[LDA] Ta3NaK2O9 in P-3m1, #164: ΔE_f = -3.03 eV/atom
[r²SCAN+rVV10] ZrTl2Br4Cl2 in C2/m, #12: absolute value of eQV_zz/h at the chlorine nucleus = 6.35 MHz, highest pure quadrupole resonance frequency of chlorine = 3.18 MHz
[r²SCAN+rVV10] Ag3Sn(100) (Pmmn)/TiN(100) (Fm-3m) interface: W_sep = 1.15 J/m2, shortest distance across the interface = 2.71 Å, work function of Ag3Sn minus that of TiN = 1.68 eV
[r2SCAN] OsCoBaO6 in P312, #149, osmium-189 Mössbauer spectra: isomer shift δ at the Os site referred to the iridium-189 source = -1.64 mm/s